We ran r2SCAN meta-GGA on Gd3NbO7 (C2221, #20) and found that its electron density-of-states effective mass is 1.8 m₀, its effective density of states in the conduction band at 300 K is 5.9e+19 cm^-3, its spacing of the two lowest conduction bands in the spin channel of the CBM is 0.09 eV, its mh is 2.3 m₀, its valence-band density-of-states effective mass is 2.5 m₀ and its effective density of states at the valence band edge at 300 K is 9.8e+19 cm^-3.